Simulation summary

DFT (r2SCAN) predicts that V₃Nb₈N₁₂ (P3̄1m, trigonal) has a volume of the conventional unit cell of 241.0 Å³ and a number of formula units Z of 1. PET-OMat-S (machine-learned potential) gives InTi₂C (R3m, rhombohedral) a volume of the conventional unit cell (hexagonal axes) of 182.9 Å³ and a number of formula units Z of 3. DFT (PBEsol) predicts that Zr2N (P42/mnm) has a unit cell volume of 94.32 Å³, a number of atoms in the cell of 6 and a volume per atom of 15.72 Å³. N12 gives NaP₃O₈ (C2/m, monoclinic) a volume of the conventional unit cell (Z = 2) of 274.0 Å³. PET-MAD-S 1.6 (machine-learned potential) gives Cd₅SeTe₄ (I4̄, tetragonal) a volume of the conventional unit cell of 677.9 Å³ and a number of formula units Z of 2. DFT (r2SCAN) gives HfTaN2 (P4/mmm) a conventional cell volume of 44.20 Å³ and a number of formula units Z of 1. r²SCAN+rVV10 predicts that MgSc₂GeP₄ (P3m1, trigonal) has a conventional cell volume (8 atoms) of 162.5 Å³. hybrid DFT (HSE06) gives CuNiRh₆ (C2/m, monoclinic) a volume of the unit cell of 211.1 Å³ and a number of atoms in the cell of 16. DFT (r2SCAN) predicts that CuCoMnGe₂ (Pmma, orthorhombic) has a cell volume V of 134.9 Å³ and a number of atoms in the cell of 10. HISS gives CuAgRhTa (F4̄3m, cubic) a volume of the conventional unit cell (Z = 4) of 240.6 Å³ and a volume per atom of 15.04 Å³. r²SCAN+rVV10 predicts that Ti3NbP5 (P21/m) has a unit cell volume (Z = 2) of 277.7 Å³. r²SCAN+rVV10 predicts that C₁₃H₁₀BrNO₂ (P1̄, triclinic) has a cell volume of 555.1 Å³, a number of atoms in the cell of 54 and a volume per atom of 10.28 Å³. r²SCAN+SOC predicts that TaNO (C2/m, monoclinic) has a volume of the conventional unit cell of 322.2 Å³ and a number of atoms in the cell of 24. BLYP predicts that Sc3BSn (Pm-3m) has a volume of the unit cell (5 atoms) of 104.5 Å³. r²SCAN+rVV10 gives SnTa₄As₅ (C2/m, monoclinic) a unit cell volume (Z = 16) of 2987 Å³ and a volume per atom of 18.67 Å³. r²SCAN+rVV10 predicts that CdBa₂As₂ (Cmc2₁, orthorhombic) has a unit cell volume (Z = 4) of 645.0 Å³. DFT (PBE) gives ordered PbZr₀.₅Ti₀.₅O₃ (Amm2, orthorhombic) a cell volume (20 atoms) of 284.0 Å³ and a volume per atom of 14.20 Å³. r²SCAN+rVV10 gives PaAcO₄ (Cmc2₁, orthorhombic) a unit-cell volume of 403.7 Å³ and a number of formula units Z of 4. hybrid DFT (HSE06) predicts that SrCdO2 (R-3m) has a unit cell volume (hexagonal axes) of 243.0 Å³ and a number of atoms in the cell of 12. DFT (PBE) predicts that AuPt (P4/mmm, tetragonal) has a unit cell volume of 33.42 Å³, a number of atoms in the cell of 2 and a volume per atom of 16.71 Å³. DFT (r2SCAN) gives HfY₃N₄ (Cmmm, orthorhombic) a volume of the unit cell (16 atoms) of 219.0 Å³. DFT (PBEsol) predicts that ordered CuInSe₀.₅S₀.₅Te (C2, monoclinic) has a cell volume of 413.0 Å³, a number of atoms in the cell of 16 and a volume per atom of 25.81 Å³. DFT (PBEsol) predicts that Ga₂AlLa₃Ca₃Si₃ (C2, monoclinic) has a conventional cell volume of 607.9 Å³ and a number of formula units Z of 2. SevenNet-0 (machine-learned potential) predicts that NiCuSrAs₂ (I4̄m2, tetragonal) has a unit-cell volume of 188.5 Å³, a number of atoms in the cell of 10 and a volume per atom of 18.85 Å³.